Computed values

* VOCl (space group Pmmn, no. 59): r2SCAN+U+rVV10 b-axis hole effective mass 4.8 m0, a-axis hole effective mass 6.4 m0, hole effective mass along the c axis 18 m0
* GeSiCl (space group P3̄m1, no. 164): r2SCAN+rVV10 effective mass of holes in the a–b plane 0.37 m0, hole effective mass along the c axis 12 m0
* CaGa₄Se₇ (space group Pmn2₁, no. 31): r2SCAN+rVV10 hole effective mass along the c axis 0.83 m0, b-axis hole effective mass 1.6 m0, a-axis hole effective mass 5.3 m0
* N₂O₄ (space group P1̄, no. 2): r2SCAN+rVV10 hole effective mass at 25° from the normal to the ab plane 0.58 m0, hole effective mass at 21 degrees from the crystallographic a direction 6.2 m0, hole mass 2° off the (010) normal 36 m0